Calculated properties

Co (0001)/GeO2 (0001) (quartz structure) interface by r2SCAN+rVV10 with HSE06 band edges -> Schottky barrier height for electrons 0.76 eV
rhombohedral Sb (0001)/tetragonal BaAu2O4 (110) by r2SCAN+rVV10 with HSE06 band edges (remark: this method failed a lab check: a barrier's change between two metals on one substrate) -> Schottky barrier height for electrons 0.52 eV, Schottky barrier height for holes 2.48 eV
Cu3Au (111)/TiO2 (001) (anatase structure) interface by r2SCAN+rVV10 with HSE06 band edges -> Schottky barrier height for electrons 0.15 eV
cubic TiW (110) [bcc (110)]/cubic antiperovskite Ca3PN (110) by r2SCAN+rVV10 with HSE06 band edges (remark: this method failed a lab check: a barrier's change between two metals on one substrate) -> Schottky barrier height for electrons 0.32 eV, Schottky barrier height for holes 1.29 eV
InAlP2 (001) covered by Ti2AlN by r2SCAN with HSE06 band edges (remark: this method failed a lab check: a barrier's change between two contacts on one III–V crystal; this method failed a lab check: a barrier's change between two nitrides or other such compounds on Si or Ge) -> Schottky barrier height for electrons 0.84 eV, Schottky barrier height for holes 1.39 eV
SiGe (100) covered by Au by r2SCAN with HSE06 band edges -> Schottky barrier height for electrons 0.85 eV, Schottky barrier height for holes 0.18 eV
cubic Nb3Ge (110)/cubic CsCl (110) by r2SCAN+rVV10 with HSE06 band edges (remark: this method failed a lab check: a barrier's change between two metals on one substrate) -> Schottky barrier height for electrons 1.52 eV, Schottky barrier height for holes 5.07 eV
trigonal Ti3O (0001)/zinc-blende AlSb (111)A, coincidence cell 2 by r2SCAN+rVV10 with HSE06 band edges (remark: this method failed a lab check: a barrier's change between two metals on one substrate) -> Schottky barrier height for electrons 0.714 eV, Schottky barrier height for holes 0.840 eV
cubic HfRu (100)/tetragonal NiSi3P4 (100) by r2SCAN+rVV10 with HSE06 band edges (remark: this method failed a lab check: a barrier's change between two metals on one substrate) -> Schottky barrier height for electrons 0.58 eV, Schottky barrier height for holes 0.33 eV
fcc Al (111)/tetragonal SnO2 (101) by r2SCAN+rVV10 with HSE06 band edges (remark: this method failed a lab check: a barrier's change between two metals on one substrate) -> Schottky barrier height for electrons -0.153 eV, Schottky barrier height for holes 3.01 eV
ZnO (0001) covered by VGe2 by r2SCAN with HSE06 band edges (remark: this method failed its lab check) -> Schottky barrier height for electrons -0.51 eV, Schottky barrier height for holes 3.01 eV
Rh (001)/In2O3 (0001) (corundum structure) interface by r2SCAN+rVV10 with HSE06 band edges -> Schottky barrier height for electrons -0.175 eV
cubic VN (100)/tetragonal Ba2ZrO4 (001) by r2SCAN+rVV10 with HSE06 band edges (remark: this method failed a lab check: a barrier's change between two metals on one substrate) -> Schottky barrier height for electrons 0.903 eV, Schottky barrier height for holes 3.71 eV
I4/mmm NbGa3(112) on P-3m1 CaMg2As2(0001) by r2SCAN+rVV10 with HSE06 band edges (remark: this method failed a lab check: a barrier's change between two metals on one substrate) -> Schottky barrier height for electrons 1.05 eV, Schottky barrier height for holes 0.797 eV
Pd(111) on NaF(001) (rock salt structure) by r2SCAN+rVV10 with HSE06 band edges -> Schottky barrier height for electrons 4.58 eV
Ti on CdSe(0001) by r2SCAN with HSE06 band edges (remark: this method failed a lab check: a barrier's change between two contacts on one III–V crystal; this method failed a lab check: a barrier's change between two nitrides or other such compounds on Si or Ge) -> Schottky barrier height for electrons -0.520 eV, Schottky barrier height for holes 1.93 eV
AuCu3 on GaN(10-10) by r2SCAN with HSE06 band edges (remark: this method failed its lab check) -> Schottky barrier height for electrons 1.20 eV, Schottky barrier height for holes 1.95 eV
1L-SnS2 on a TaN (110) electrode by r2SCAN+rVV10 with HSE06 band edges (remark: the sheet didn't stay whole; this method failed a lab check: a barrier's change between two contacts, against spectra) -> Schottky barrier height for electrons 0.026 eV, Schottky barrier height for holes 2.437 eV
hexagonal Ti (0001)/rhombohedral B6P (0001) by r2SCAN+rVV10 with HSE06 band edges (remark: this method failed a lab check: a barrier's change between two metals on one substrate) -> Schottky barrier height for electrons 1.02 eV, Schottky barrier height for holes 2.18 eV
P21/m Nb2Se3(10-1) on P4mm BaTiO3(110) by r2SCAN+rVV10 with HSE06 band edges (remark: this method failed a lab check: a barrier's change between two metals on one substrate) -> Schottky barrier height for electrons 0.56 eV, Schottky barrier height for holes 2.72 eV
c-BN (001) covered by HfMo2 by r2SCAN with HSE06 band edges (remark: this method failed its lab check) -> Schottky barrier height for electrons 3.28 eV, Schottky barrier height for holes 2.50 eV
4H-SiC (0001) covered by Gd5Si3 by r2SCAN with HSE06 band edges (remark: this method failed its lab check; 4f levels left out) -> Schottky barrier height for electrons 1.04 eV, Schottky barrier height for holes 2.09 eV
Fm-3m PtIn2(111) on P63/mmc YSF(0001) by r2SCAN+rVV10 with HSE06 band edges (remark: this method failed a lab check: a barrier's change between two metals on one substrate) -> Schottky barrier height for electrons 1.01 eV, Schottky barrier height for holes 2.53 eV
interface between WSi2(110) and Si(111) by DFT-r2SCAN (remark: an idealized interface; this method failed its lab check) -> electron SBH 0.31 eV, p-type SBH 0.47 eV